MgCd4Se5 (R3m) | r²SCAN+SOC | conductivity-to-relaxation-time ratio (undoped, a direction, 900 K) 0.0027 ×10¹⁸ per Ω m s | σc/τ (undoped, 900 K) 0.0022 ×10¹⁸ per Ω m s
Cu2CdSiTe2Se2 (Fmm2, no. 42) | HSE06+SOC | electrical conductivity per relaxation time σ/τ of the undoped material at 600 K 9.6e-05 ×10¹⁸ per Ω m s | electrical conductivity per relaxation time σ/τ of the undoped material at 900 K 0.0068 ×10¹⁸ per Ω m s
CaMgSi (Pnma, no. 62) | r²SCAN+SOC (remark: The undoped crystal's own electrons and holes change the coefficient by 10 μV/K or more up to 10¹⁸ per cm³ at 300 K, up to 10¹⁹ at 600 K and up to 10²⁰ at 900 K, and the second set's often at heavier doping and lower temperature too. Those values, of which some even have their sign reversed, hang on the gap, and on giving electrons and holes the same relaxation time. r2SCAN usually makes a gap too narrow. HSE06 gives these bands a gap of 0.29 eV) | conductivity-to-relaxation-time ratio (undoped, a direction, 300 K) 0.15 ×10¹⁸ per Ω m s | conductivity-to-relaxation-time ratio (undoped, a direction, 600 K) 1.5 ×10¹⁸ per Ω m s | conductivity-to-relaxation-time ratio (undoped, a direction, 900 K) 3.8 ×10¹⁸ per Ω m s | ratio of b-axis electrical conductivity to relaxation time at 600 K without doping 1.3 ×10¹⁸ per Ω m s | ratio of b-axis electrical conductivity to relaxation time at 900 K without doping 4.6 ×10¹⁸ per Ω m s
TaS4 (C2/c, no. 15) | r²SCAN+SOC (remark: The undoped crystal's own electrons and holes change the coefficient by 10 μV/K or more up to 10¹⁸ per cm³ at 600 K and up to 10¹⁹ at 900 K, and the second set's often at heavier doping and lower temperature too. Those values hang on the gap, and on giving electrons and holes the same relaxation time. r2SCAN usually makes a gap too narrow. HSE06 gives these bands a gap of 1.29 eV) | electrical conductivity per relaxation time σ/τ of the undoped material at 600 K 0.021 ×10¹⁸ per Ω m s | electrical conductivity per relaxation time σ/τ of the undoped material at 900 K 0.31 ×10¹⁸ per Ω m s
Bi6MoO12 (R-3, no. 148) | r²SCAN+SOC | conductivity-to-relaxation-time ratio (undoped, a direction, 900 K) 0.00011 ×10¹⁸ per Ω m s | σc/τ (undoped, 900 K) 6.4e-05 ×10¹⁸ per Ω m s
chalcopyrite CuInTe2 | r²SCAN+SOC (remark: The undoped crystal's own electrons and holes change the coefficient by 10 μV/K or more up to 10¹⁸ per cm³ at 600 K and up to 10¹⁹ at 900 K, and the second set's often at heavier doping and lower temperature too. Those values, of which some even have their sign reversed, hang on the gap, and on giving electrons and holes the same relaxation time. r2SCAN usually makes a gap too narrow. HSE06 gives these bands a gap of 0.80 eV) | conductivity-to-relaxation-time ratio (undoped, a direction, 300 K) 0.0030 ×10¹⁸ per Ω m s | conductivity-to-relaxation-time ratio (undoped, a direction, 600 K) 0.14 ×10¹⁸ per Ω m s | conductivity-to-relaxation-time ratio (undoped, a direction, 900 K) 0.61 ×10¹⁸ per Ω m s | σc/τ (undoped, 300 K) 0.0026 ×10¹⁸ per Ω m s | σc/τ (undoped, 600 K) 0.12 ×10¹⁸ per Ω m s | σc/τ (undoped, 900 K) 0.50 ×10¹⁸ per Ω m s
AgScHfS4 (Imma, no. 74) | r²SCAN+SOC (remark: The undoped crystal's own electrons and holes change the coefficient by 10 μV/K or more up to 10¹⁸ per cm³ at 900 K, and the second set's often at heavier doping and lower temperature too. Those values hang on the gap, and on giving electrons and holes the same relaxation time. r2SCAN usually makes a gap too narrow. HSE06 gives these bands a gap of 1.55 eV) | conductivity-to-relaxation-time ratio (undoped, a direction, 600 K) 0.00047 ×10¹⁸ per Ω m s | conductivity-to-relaxation-time ratio (undoped, a direction, 900 K) 0.022 ×10¹⁸ per Ω m s | ratio of b-axis electrical conductivity to relaxation time at 600 K without doping 0.00029 ×10¹⁸ per Ω m s | ratio of b-axis electrical conductivity to relaxation time at 900 K without doping 0.015 ×10¹⁸ per Ω m s | σc/τ (undoped, 600 K) 0.00025 ×10¹⁸ per Ω m s | σc/τ (undoped, 900 K) 0.013 ×10¹⁸ per Ω m s
CdGaAsS (R3m, no. 160) | HSE06+SOC | conductivity-to-relaxation-time ratio (undoped, a direction, 900 K) 0.0012 ×10¹⁸ per Ω m s | σc/τ (undoped, 900 K) 0.00073 ×10¹⁸ per Ω m s